compound, symmetry, functional, remark, result
RbIr2As2, I4/mmm, HSE06 hybrid DFT, -, cell volume 227.6 Å³; number of formula units Z 2
MoP, P-6m2, r2SCAN meta-GGA, -, cell volume (Z = 1) 28.85 Å³; volume per atom 14.42 Å³
Hf2Ti3VIn2C2, Fmmm, r2SCAN+SOC, -, cell volume 634.9 Å³; number of atoms in the cell 40
LaNiO2, P4/mmm, r2SCAN+D4, -, cell volume 52.12 Å³; number of formula units Z 1; volume per atom 13.03 Å³
La3Sc2S7, Cm, r2SCAN meta-GGA, -, cell volume 562.1 Å³; number of formula units Z 2
ordered PtSe0.5S1.5, P-3m1, r2SCAN+D3(BJ), -, cell volume (12 atoms) 231.0 Å³
Pb4HgO5, I4/m, DFT (PBEsol), -, cell volume (Z = 2) 340.3 Å³; volume per atom 17.02 Å³
MnS2, R-3m, rVV10, -, cell volume (hexagonal axes) 178.3 Å³; number of formula units Z 3; volume per atom 19.81 Å³
Hf5Sn4, P63/mcm, r2SCAN meta-GGA, -, cell volume 388.4 Å³; number of formula units Z 2
Li2SO4·H2O, P21, HSE06+D3, -, cell volume 198.0 Å³; number of formula units Z 2
AuCu3-type YSn3, Pm-3m, r2SCAN meta-GGA, -, cell volume 103.5 Å³; number of formula units Z 1
LuHBr2, R3m, r2SCAN+rVV10, -, cell volume (hexagonal axes) 250.6 Å³; number of atoms in the cell 12; volume per atom 20.88 Å³
YScAu2Ga2, P-3m1, PET-OMAD-S (machine-learned potential), -, cell volume 114.2 Å³; number of atoms in the cell 6; volume per atom 19.04 Å³
TiVCo2Si2, P21/m, DFT-LDA, -, cell volume (12 atoms) 142.7 Å³
K2NiF4-type Rb2CdCl4, -, PET-MAD-S 1.6 (machine-learned potential), -, cell volume (14 atoms) 441.5 Å³
TaMn2Co3, Cmmm, r2SCAN meta-GGA, -, cell volume (24 atoms) 305.4 Å³
BF3, P-1, HSE06+D3, -, cell volume 473.6 Å³; number of formula units Z 8; volume per atom 14.80 Å³
YAlO3, Pnma, HSEsol, -, cell volume (20 atoms) 198.4 Å³
1T-TaS2, -, r2SCAN+D3(BJ), -, cell volume 58.04 Å³; number of formula units Z 1
PdSnGe, C2/m, r2SCAN meta-GGA, -, cell volume (144 atoms) 2998 Å³; volume per atom 20.82 Å³
LiCo2P2O8, C2, PBE+U, -, cell volume 358.5 Å³; number of atoms in the cell 26
La3AsTe2, Immm, r2SCAN+rVV10, -, cell volume 387.2 Å³; number of atoms in the cell 12
ordered Ga0.5Al0.5P, Pm, MACE-MPA-0 (machine-learned potential), -, cell volume (16 atoms) 333.1 Å³; volume per atom 20.82 Å³
HfSeH2, R3m, DFT-LDA, -, cell volume (hexagonal axes) 135.9 Å³; number of atoms in the cell 12
NaTl2TaS4, Pmn21, r2SCAN+rVV10, -, cell volume (Z = 2) 469.0 Å³; volume per atom 29.31 Å³
CsLiFe2Cl6, P1, r2SCAN+U+rVV10, -, cell volume (10 atoms) 280.8 Å³
YNbO4, I41/amd, MACE-MPA-0 (machine-learned potential), -, cell volume (Z = 4) 365.6 Å³
TiFe, Pm-3m, BEEF-vdW, -, cell volume (2 atoms) 25.90 Å³
MnP-type VAs, -, DFT (PBEsol), -, cell volume 117.6 Å³; number of formula units Z 4; volume per atom 14.70 Å³
Ag2Cu3AuSn2, Pm, DFT (PBE), -, cell volume (8 atoms) 136.3 Å³
TaNbSbO7F, Amm2, rMS-RPBEl, -, cell volume (22 atoms) 270.4 Å³; volume per atom 12.29 Å³
Mg2Mn2SiGe, Imma, SevenNet-0 (machine-learned potential), not the ground state, cell volume (24 atoms) 375.2 Å³